{"compound": "Cs2Pd9Pt4Rh2Te30(0001)", "space_group": "P-31m, #162", "system": "slab: large", "method": "r2SCAN", "E_ads of OH (r2SCAN) [eV]": 0.55, "E_ads of OOH (r2SCAN) [eV]": 3.53, "E_ads(OH) − E_ads(OOH) (r2SCAN) [eV]": -2.98}